{"compound": "InCu4Dy", "space_group": "F-43m", "method": "PBEsol, quasi-harmonic to first order", "average linear thermal expansion coefficient at room temperature (PBEsol) [ppm/°C]": 14.5, "average linear thermal expansion coefficient from 300 to 1000 K calculated with PBEsol [ppm/°C]": 15.0, "average Grüneisen parameter at room temperature (PBEsol)": 1.96, "PBEsol temperature derivative of pressure at constant volume at room temperature [MPa/K]": 5.18}
{"compound": "LaB2C2", "space_group": "I4/mcm", "method": "PBEsol, quasi-harmonic to first order", "average linear thermal expansion coefficient at room temperature (PBEsol) [ppm/°C]": 5.0, "average linear thermal expansion coefficient from 300 to 1000 K calculated with PBEsol [ppm/°C]": 6.4, "average Grüneisen parameter at room temperature (PBEsol)": 1.09}